DFT results

1. rhombohedral Sr2Au3Ge in R-3m, No. 166: r2SCAN-L volume 23 Å³ per atom
2. tetragonal VWTaO6 in P4_2nm, No. 102: PET-OMat-S (machine-learned potential) (remark: not the ground state) bulk modulus 174 GPa
3. trigonal ordered Cs1.5K0.5WS4 in P-3m1, No. 164: r2SCAN+rVV10 computed band gap 2.4 eV
4. monoclinic CaNiSiO4·H2O in Cc, No. 9: r2SCAN+U site moments (Ni) 1.66 μB
5. monoclinic SrInGa in C2/m, No. 12: r2SCAN field gradient Vzz (Sr) 2.21 ×10²¹ V/m², field gradient's asymmetry (Sr) 0.09, quadrupole coupling size (Sr) 16.3 MHz, highest NQR line (Sr) 2.72 MHz, field gradient Vzz (In) -3.36 ×10²¹ V/m², field gradient's asymmetry (In) 0.52
6. trigonal Ta3V8Al in P3m1, No. 156: r2SCAN plasma frequency 2.68 eV, rms Fermi velocity 1.88 ×10⁵ m/s, resistivity times mean free path 14.3 ×10⁻¹⁶ Ω m², lowest plasma frequency 1.52 eV, highest plasma frequency 3.11 eV, resistivity times mean free path along best axis 11.0 ×10⁻¹⁶ Ω m²
7. monoclinic ThVO4Br in C2/m, No. 12: r2SCAN electron effective mass 5.40 electron masses
8. rhombohedral CmSI in R-3m, No. 166: r2SCAN+rVV10 electron density of states mass 9.1 m_e, effective density of conduction states at 300 K 6.9e+20 per cm³, distance to the next conduction band of its spin 0.00 eV, hole mass 1.0 m_e, hole density of states mass 1.1 m_e, effective density of valence states at 300 K 2.8e+19 per cm³
9. triclinic TlFeCl5 in P-1, No. 2: r2SCAN+U+rVV10 energy above hull 59 meV/atom, density 3.53 g/cm³, formation energy with spin-orbit coupling -0.944 eV/atom
10. orthorhombic NbRh in Pmma, No. 51, (0 0 1) facet, terminated by Rh over Nb: r2SCAN tensile surface stress averaged over directions 2.3 N/m
11. tetragonal AgIn3P2Se2 in P-4m2, No. 115: r2SCAN+rVV10 electrons per atom (filled shells, Ag 4d) 9.8, band centre from the valence band top (filled shells, Ag 4d) -3.25 eV, electrons per atom (filled shells, In 5s) 1.0, band centre from the valence band top (filled shells, In 5s) -6.37 eV, electrons per atom (filled shells, In 5p) 1.6, electrons per atom (filled shells, P 3p) 3.9
12. cubic KBaPb4 in F-43m, No. 216: r2SCAN computed band gap 0.0 eV
13. monoclinic C14H16Ag2F6N6O8S2 in C2/m, No. 12: r2SCAN+rVV10 shifted to the HSE06 gap refractive index at 589 nm (at 7° from c) 1.63, refractive index at 589 nm (along b) 1.76, refractive index at 589 nm (nearly perpendicular to the bc plane) 1.80
14. rhombohedral PdAuS2 in R-3m, No. 166: r2SCAN states at the Fermi level 0.56 per eV per atom
15. monoclinic RhAgZn4 in C2/m, No. 12: r2SCAN states at the Fermi level per eV per atom of its element (Rh 4d) 0.44, states at the Fermi level per eV per atom of its element (Ag 4d) 0.035, states at the Fermi level per eV per atom of its element (Zn 3d) 0.008
16. monoclinic rubidium hexacyanocobaltate(III) in P2_1/c, No. 14, holes: r2SCAN+SOC (remark: The holes are so heavy that they may hop rather than move in bands, which the calculation assumes) Seebeck coefficient at 900 K (doping 1e+18 per cm³) 843 μV/K, Seebeck coefficient at 900 K (doping 1e+19 per cm³) 645 μV/K, Seebeck coefficient at 900 K (doping 1e+20 per cm³) 446 μV/K, Seebeck coefficient at 900 K (doping 1e+21 per cm³) 247 μV/K
17. fcc Pt(111) on top of hexagonal AlN(11-20): r2SCAN+rVV10 (remark: this method failed a lab check: work of separation) work of separation 2.93 J/m²
18. monoclinic TlTi5Se8 in C2/m, No. 12: r2SCAN permittivity at 633 nm (ε1) 8.4, permittivity at 633 nm (ε2) 7.3
19. monoclinic K2Co(CO3)2·4H2O in P2_1/c, No. 14: r2SCAN+U+rVV10 quadrupole coupling size (Co) 102 MHz, highest NQR line (Co) 20.1 MHz, field gradient Vzz (C) 3.01 ×10²¹ V/m², field gradient's asymmetry (C) 0.09
20. monoclinic YZnF5 in C2/c, No. 15, electrons: HSE06+SOC Seebeck coefficient at 300 K (doping 1e+18 per cm³) -422 μV/K, Seebeck coefficient at 300 K (doping 1e+19 per cm³) -230 μV/K, Seebeck coefficient at 300 K (doping 1e+20 per cm³) -77 μV/K
21. tetragonal ordered Ti0.5Hf2.5Ta2 in P4/mmm, No. 123: PET-OMat-S (machine-learned potential) volume 20 Å³ per atom
22. cubic TiTcCoGe in F-43m, No. 216: r2SCAN+SOC valence split off energy 0.039 eV, valence spin splitting 0.00 meV, conduction spin splitting 0.00 meV
23. ThMnPo3 in Cmcm: HSE06 computed least direct gap 0.79 eV
24. orthorhombic FeAl3Si2(001) on top of hexagonal InN(11-20): r2SCAN+rVV10 (remark: this method failed a lab check: work of separation) work of separation 3.07 J/m²